First-principles data

Task: estimate the MEAM (force field) result for SiC (carborundum) [Iba2].
Answer: unit cell volume 154.8 Å³ and number of formula units Z 8

Task: estimate the DFT-PBEsol result for LaPtSi2 [R-3m].
Answer: unit cell volume (hexagonal axes) 231.4 Å³ and number of formula units Z 3

Q: What does SCAN give for NaCl-type magnesium telluride?
A: The volume of the unit cell is 209.9 Å³, the number of atoms in the cell is 8 and the volume per atom is 26.23 Å³.

Q: What does r²SCAN+rVV10 give for CuGaCl4 [P-42c]?
A: The volume of the unit cell (Z = 2) is 282.8 Å³.

Task: estimate the MACE-MPA-0 (machine-learned potential) result for Ir5Pt [P4/mmm].
Answer: unit cell volume (Z = 1) 87.22 Å³

Q: What does DFT-PBEsol give for Ca3In [Cmcm]?
A: The volume of the unit cell is 551.4 Å³ and the number of atoms in the cell is 16.

Q: What does DFT-r2SCAN give for B4P3As [P3m1]?
A: The volume of the unit cell is 97.16 Å³, the number of atoms in the cell is 8 and the volume per atom is 12.14 Å³.

Q: What does PET-MAD-S 1.6 (machine-learned potential) give for B7Bi3As2Sb2 [R3m]?
A: The unit-cell volume (hexagonal axes, 42 atoms) is 749.7 Å³.